[r²SCAN] Mg2HgZn2Se5 (space group R3m), uniaxially strained by +3% along [11-20] (remark: without LO-TO splitting): highest zone-center phonon = 322 cm⁻¹
[r²SCAN+rVV10 with HSE06 band edges] body-centered cubic Ta(100)/orthorhombic MgTi2O5(001) (remark: this method failed a lab check: a barrier's change between two metals on one substrate): electron barrier = 0.491 eV, hole barrier = 3.96 eV
[r²SCAN] Pd2ZrSi (space group Cmcm): unscreened plasma energy of free electrons = 3.72 eV, least unscreened plasma energy over polarisations = 3.04 eV, lowest plasmon = 17.43 eV, sunlight absorbed by an opaque piece = 46 %, daylight through a 10 nm film = 21 %, width of hyperbolic range = 0.00 eV
[HSE06 + spin-orbit coupling] MgSTe (Te fraction 0.625)/HgCdSe (Hg fraction 0.375) interface (substrate: GaSb(001)): electron barrier from the first layer into the second = -1.98 eV, hole barrier from the first layer into the second = -0.0888 eV, computed first layer's gap = 2.77 eV, computed second layer's gap = 0.705 eV
[r²SCAN] Zn3CoN (space group P4/mmm), uniaxially strained by -1% along [001]: lowest optical phonon at the zone centre (negative if imaginary) = -122.2 cm⁻¹
[SOGGA] LaPd2Au (001) (space group Pmma), slab thickness = 6.8 Å: density of states within about 0.2 eV of the Fermi level = 0.559 states/eV per atom
[r²SCAN+rVV10] Li2HgGa2Br6 (space group P-1): field gradient Vzz (Li) = 0.06 ×10²¹ V/m², field gradient's asymmetry (Li) = 0.69, quadrupole coupling size (Li) = 0.058 MHz, highest NQR line (Li) = 0.031 MHz, field gradient Vzz (Ga) = -9.90 ×10²¹ V/m², field gradient's asymmetry (Ga) = 0.45
[r²SCAN] Ca2MgPt4Sn3 (space group P-4m2): field gradient Vzz (Ca) = 0.89 ×10²¹ V/m², field gradient's asymmetry (Ca) = 0.02, quadrupole coupling size (Ca) = 0.878 MHz, highest NQR line (Ca) = 0.188 MHz, field gradient Vzz (Mg) = 0.36 ×10²¹ V/m², field gradient's asymmetry (Mg) = 0.00
[r²SCAN] Y3CuSn3 (space group C2/m): mean Bader charge (Y) = 1.56 e, mean Bader charge (Cu) = -0.61 e, mean Bader charge (Sn) = -1.35 e
[HSE06 + spin-orbit coupling] ZnAu2F8 (space group P2_1/c), electrons as charge carriers: highest power factor over relaxation time (300 K) = 18 ×10¹⁰ W/(m K² s), highest power factor over relaxation time (600 K) = 36 ×10¹⁰ W/(m K² s), highest power factor over relaxation time (900 K) = 43 ×10¹⁰ W/(m K² s)
[HSE] Au3Sb2 (space group P2_1/c), Cd on the Au site (6-fold site), 1-in-18 replacement: substitution energy = 0.06 eV
[r²SCAN with HSE06 band edges] CaTiTeO6 (space group P312), Te antisite on the Ti site (remark: further charges may be stable): transition level above valence band (+2/0) = 3.01 eV, transition level below conduction band (+2/0) = 1.29 eV